Computed values

| Compound | Symmetry | Method | Result |
|---|---|---|---|
| BaPtIn₂ | Cmcm | DFT-r2SCAN | Ba 5d projected DOS at the Fermi level (states/eV per Ba atom) 0.36; Pt 5d projected DOS at the Fermi level (states/eV per Pt atom) 0.19; In 5s projected DOS at the Fermi level (states/eV per In atom) 0.052; In 5p projected DOS at the Fermi level (states/eV per In atom) 0.42 |
| Y₄IrPd₂ | R3̄m | DFT-r2SCAN | Y 4d projected DOS at the Fermi level (states/eV per Y atom) 0.42; Ir 5d projected DOS at the Fermi level (states/eV per Ir atom) 0.17; Pd 4d projected DOS at the Fermi level (states/eV per Pd atom) 0.11 |
| In₂GaSnSe₆ | C2/c | r²SCAN+rVV10 | In 5s projected DOS at the Fermi level (states/eV per In atom) 0.009; In 5p projected DOS at the Fermi level (states/eV per In atom) 0.016; Ga 4s projected DOS at the Fermi level (states/eV per Ga atom) 0.004; Ga 4p projected DOS at the Fermi level (states/eV per Ga atom) 0.026; Sn 5s projected DOS at the Fermi level (states/eV per Sn atom) 0.39; Sn 5p projected DOS at the Fermi level (states/eV per Sn atom) 0.023 |
| CaPdGe₃ | P2/m | DFT-r2SCAN | Ca 3d projected DOS at the Fermi level (states/eV per Ca atom) 0.24; Pd 4d projected DOS at the Fermi level (states/eV per Pd atom) 0.17; Ge 4s projected DOS at the Fermi level (states/eV per Ge atom) 0.034; Ge 4p projected DOS at the Fermi level (states/eV per Ge atom) 0.27 |
| Ca₃TiNb₃N₈ | R3̄m | DFT-r2SCAN | Ca 3d projected DOS at the Fermi level (states/eV per Ca atom) 0.14; Ti 3d projected DOS at the Fermi level (states/eV per Ti atom) 0.14; Nb 4d projected DOS at the Fermi level (states/eV per Nb atom) 0.42; N 2p projected DOS at the Fermi level (states/eV per N atom) 0.071 |
| SrCaGe₃ | Cmcm | DFT-r2SCAN | Sr 4d projected DOS at the Fermi level (states/eV per Sr atom) 0.22; Ca 3d projected DOS at the Fermi level (states/eV per Ca atom) 0.27; Ge 4s projected DOS at the Fermi level (states/eV per Ge atom) 0.055; Ge 4p projected DOS at the Fermi level (states/eV per Ge atom) 0.29 |
| Mn₂TiSe₃ | Pm | r²SCAN+rVV10 | Mn 3d projected DOS at the Fermi level (states/eV per Mn atom) 0.23; Ti 3d projected DOS at the Fermi level (states/eV per Ti atom) 1.14; Se 4p projected DOS at the Fermi level (states/eV per Se atom) 0.10 |
| InTaS₂ | P6̄m2 | DFT-r2SCAN | In 5s projected DOS at the Fermi level (states/eV per In atom) 0.20; In 5p projected DOS at the Fermi level (states/eV per In atom) 0.17; Ta 5d projected DOS at the Fermi level (states/eV per Ta atom) 0.66; S 3p projected DOS at the Fermi level (states/eV per S atom) 0.12 |
| MoAl2 | Cmcm | DFT-r2SCAN | Mo 4d projected DOS at the Fermi level (states/eV per Mo atom) 0.69; Al 3p projected DOS at the Fermi level (states/eV per Al atom) 0.053 |
| ScMoMn | Imma | DFT-r2SCAN | Sc 3d projected DOS at the Fermi level (states/eV per Sc atom) 0.64; Mo 4d projected DOS at the Fermi level (states/eV per Mo atom) 0.60; Mn 3d projected DOS at the Fermi level (states/eV per Mn atom) 0.58 |
| Ag₂BiCuF₈ | P1̄ | r²SCAN+U | Ag 4d projected DOS at the Fermi level (states/eV per Ag atom) 1.53; Bi 6s projected DOS at the Fermi level (states/eV per Bi atom) 0.019; Bi 6p projected DOS at the Fermi level (states/eV per Bi atom) 0.026; Cu 3d projected DOS at the Fermi level (states/eV per Cu atom) 0.019; F 2p projected DOS at the Fermi level (states/eV per F atom) 0.16 |
| Mn₃Pd₁₂Zn | P4/mmm | DFT-r2SCAN | Mn 3d projected DOS at the Fermi level (states/eV per Mn atom) 0.21; Pd 4d projected DOS at the Fermi level (states/eV per Pd atom) 0.90; Zn 3d projected DOS at the Fermi level (states/eV per Zn atom) 0.012 |